Task: estimate the Boltzmann equation in r2SCAN result for orthorhombic RaTa8O14 (space group Pbam, orthorhombic).
Answer: ratio of coherence conductivity κc to total lattice thermal conductivity κL at 300 K (BTE with the r2SCAN functional) 3.31 %, κL anisotropy (max/min) at 300 K from the r²SCAN phonon BTE 1.38, 300 K lattice thermal conductivity (LTC) in the lowest-κ direction from r2SCAN Boltzmann transport calculations 7.86 W/m·K, average phonon broadening relative to mode frequency at 300 K from the BTE with the r2SCAN functional 0.96 % and orientation-averaged phonon thermal conductivity at 300 K from r²SCAN Boltzmann transport calculations 9.35 W/m·K

Q: What does r2SCAN+rVV10 give for the ZnF2(100)/cubic La2O3(110) interface?
A: The work of separation (WoS) is 1.33 J/m², the minimum distance across the interface d_min is 1.88 angstrom and the interfacial dipole energy is 2.21 eV.

Q: What does an estimate of Ce³⁺'s light (r2SCAN+U ΔSCF and a learned potential's force constants, scaled to measurement) give for hexagonal barium magnesium orthosilicate (BaMgSiO4) (space group P6_3, hexagonal)?
A: The estimated Ce³⁺ 5d→4f emission energy is 3.60 eV.

Q: What does r2SCAN+U give for monoclinic NaFe3(PO4)3 (space group C2/c, monoclinic)?
A: The principal EFG component Vzz at the Na site is -1.69 ×10²¹ V/m², the η of the EFG at Na is 0.94, the absolute value of the nuclear quadrupole coupling constant of sodium is 4.24 MHz and the frequency of the uppermost Na NQR line is 2.42 MHz.

Task: estimate the DFT-LDA result for triclinic Mg2AsP7 (space group P1, triclinic) (-1% biaxial strain parallel to (001)).
Answer: volume 19.3 Å^3/atom

Q: What does r2SCAN+rVV10 give for orthorhombic BaGa2Te4 (space group Cccm, orthorhombic) (300 K)?
A: The lattice thermal conductivity along the a axis is 2.7 W/m·K, the lattice thermal conductivity κl in the b direction is 1.5 W/m·K and the κph ∥ c is 1.2 W/m·K.

Q: What does vdW-DF give for cubic TiAuZn2 (space group F-43m, cubic) (remark: without LO-TO splitting)?
A: The highest-frequency Γ mode without LO–TO splitting is 212 1/cm.

Q: What does r2SCAN+rVV10 give for glassy Si0.67La0.2Zr0.13OxNy (N/(N+O) = 0.35) (remark: a learned potential made the glass)?
A: The specific heat capacity in the harmonic approximation at 500 K is 0.642 J/g·K and the specific heat capacity in the harmonic approximation at 600 K is 0.678 J/g·K.

Q: What does r²SCAN give for SrNi2In (space group R3m)?
A: The wavelength at the reflectance minimum is 510 nm and the reflectivity at the dip is 47 %.

Q: What does HSE give for tetragonal Ti2Fe2Ir2SnAl (space group P-4m2, tetragonal) (-3% uniaxial strain parallel to [110])?
A: The calculated Eg is 0.00 eV.

Task: estimate the r²SCAN result for orthorhombic LaNi3Ir2 (space group Cmmm, orthorhombic).
Answer: width of the hyperbolic region 0.00 eV and average imaginary part of the interband relative permittivity (800–2500 nm) 58

Q: What does AK13 give for BaBi (space group P-6m2) (remark: doubtful)?
A: The mean electronic dielectric constant ε∞ is 9.731 and the long-wavelength index of refraction (isotropic average) is 3.119.

Task: estimate the r2SCAN+rVV10 result for orthorhombic SnCl4·2H2O (space group Pbcn, orthorhombic).
Answer: B0 14 GPa

Task: estimate the HSE result for monoclinic Na3Cu2IrO6 (space group C2/m, monoclinic).
Answer: calculated Eg 0.41 eV

Task: estimate the r²SCAN result for cubic Ba2Sr6PdAu (space group Fm-3m, cubic).
Answer: E_f -0.32 eV atom⁻¹

Q: What does r²SCAN give for neutral antisite tellurium on the mercury sublattice (Te_{Hg}) in rhombohedral HgMgTe2 (space group R3m, rhombohedral) (28 atoms/cell)?
A: The avg. 1NN radial relaxation around the defect (+ outward, − inward) is 0.198 angstrom and the largest displacement of a host atom is 0.287 angstrom.

Q: What does HSE give for holes in DySb (space group Fm-3m)?
A: The Seebeck coefficient α for a doping density of 1e+18/cm³ at 600 K is -9 uV/K, the Seebeck coefficient α for a doping density of 1e+19/cm³ at 600 K is -9 uV/K, the Seebeck coefficient α for a doping density of 1e+20/cm³ at 600 K is -7 uV/K and the Seebeck coefficient α for a doping density of 1e+21/cm³ at 600 K is 8 uV/K.

Task: estimate the derived from DFT (r2SCAN) result for α-Al2O3 (space group R-3c).
Answer: r²SCAN bandgap before the G₀W₀ correction 7.14 eV

Task: estimate the r2SCAN+U and HSE06 result for triclinic Fe2InSnO6 (space group P1, triclinic).
Answer: static dielectric constant ε0 14.5

Q: What does r²SCAN give for rhombohedral Ag6Zn (space group R-3m, rhombohedral)?
A: The occupation n_4d per Ag atom is 9.9, the centroid of the occupied Ag 4d PDOS (EF = 0) is -4.87 eV, the occupation n_3d per Zn atom is 10 and the centroid of the occupied Zn 3d PDOS (EF = 0) is -7.66 eV.

Task: estimate the r2SCAN shifted to the HSE06 gap result for tetragonal bismuth oxide (Bi2O3) (space group P4_2/nmc, tetragonal).
Answer: calculated absorption onset relative to the band gap 0.39 eV, lowest photon energy with direct absorption coefficient α_dir ≥ 10 μm⁻¹ 3.90 eV, direct absorption coefficient at 589 nm 0.00 per μm and ideal solar cell efficiency η (thickness L = 0.5 μm, direct absorption) 6.4 %

Task: estimate the r2SCAN+rVV10 with HSE06 band edges result for Al(110) on cubic ZnS(110) (remark: this method failed a lab check: a barrier's change between two metals on one substrate).
Answer: electron injection barrier 1.20 eV and hole injection barrier 2.21 eV
Measurements on Al on ZnS find a Schottky barrier for electrons of 0.8 eV (300 K, n-type, highest reported value).

Q: What does r2SCAN+U give for Cs2AcPu3O12 (space group C2/m)?
A: The magnetization is 0.18 T.

Task: estimate the HSE result for the (100) facet of tetragonal Mg2HgZnSe4 (space group I-42m, tetragonal) (t_film = 14.8 Å).
Answer: E_vac − E_CBM 3.93 eV